First-principles data

Compound  Symmetry  lab value  Method  Result
La3NS3  Pnma  -  r2SCAN meta-GGA  E_hull 0.0 meV atom⁻¹; cohesion energy 5.98 eV per atom; density 5.14 g/cm3
GdFeO3  Pnma  density 7.531 g/cm³ (perovskite, from unit-cell volume)  r2SCAN+U  E_hull 0.0 meV atom⁻¹; density 7.51 g/cm3